Computed values

Cd4Se3Te [Cm] by GGA-PBEsol (remark: without LO-TO splitting) => highest Γ-point phonon frequency 179 cm^-1
C8H8Br2 [P21/c] by r2SCAN+rVV10 => d_NN(C–H) 1.08 Å, NN C–C separation 1.39 Å, d_NN(C–Br) 1.90 Å